Simulation summary

| Compound | Symmetry | System | Functional | Remark | Result |
|---|---|---|---|---|---|
| PdSrSi | P213 | holes | r²SCAN with spin–orbit coupling | The undoped crystal's own electrons and holes change the coefficient by 10 μV/K or more up to 10²¹ per cm³ at 300 K, up to 10²¹ at 600 K and up to 10²¹ at 900 K, and the second set's often at heavier doping and lower temperature too. Those values hang on the overlap, and on giving electrons and holes the same relaxation time. HSE06 gives these bands no gap | maximum PF/τ at 300 K 1.4 ×10¹⁰ W/(m K² s); maximum PF/τ at 600 K 5.8 ×10¹⁰ W/(m K² s); maximum PF/τ at 900 K 13 ×10¹⁰ W/(m K² s) |
| CrBa3O6 | Cmc21 | electrons | r²SCAN with spin–orbit coupling | The undoped crystal's own electrons and holes change the coefficient by 10 μV/K or more up to 10¹⁹ per cm³ at 600 K and up to 10²⁰ at 900 K, and the second set's often at heavier doping and lower temperature too. Those values, of which some even have their sign reversed, hang on the gap, and on giving electrons and holes the same relaxation time. r2SCAN usually makes a gap too narrow. HSE06 gives these bands a gap of 1.86 eV; The electrons are so heavy that they may hop rather than move in bands, which the calculation assumes | maximum PF/τ at 300 K 4.0 ×10¹⁰ W/(m K² s); maximum PF/τ at 600 K 3.0 ×10¹⁰ W/(m K² s); maximum PF/τ at 900 K 2.1 ×10¹⁰ W/(m K² s) |
| In4AsP3 | P-43m | holes | HSE06 with spin–orbit coupling | - | maximum power factor per unit relaxation time (PF/τ) for Seebeck magnitudes ≥ 100 μV/K at 300 K 8.8 ×10¹⁰ W/(m K² s); maximum power factor per unit relaxation time (PF/τ) for Seebeck magnitudes ≥ 100 μV/K at 600 K 35 ×10¹⁰ W/(m K² s) |
| CdCu2GeS4 | I-42m | electrons | r²SCAN with spin–orbit coupling | The undoped crystal's own electrons and holes change the coefficient by 10 μV/K or more up to 10¹⁸ per cm³ at 900 K, and the second set's often at heavier doping and lower temperature too. Those values hang on the gap, and on giving electrons and holes the same relaxation time. r2SCAN usually makes a gap too narrow. HSE06 gives these bands a gap of 1.60 eV | maximum PF/τ at 300 K 2.0 ×10¹⁰ W/(m K² s); maximum PF/τ at 600 K 7.9 ×10¹⁰ W/(m K² s); maximum PF/τ at 900 K 17 ×10¹⁰ W/(m K² s) |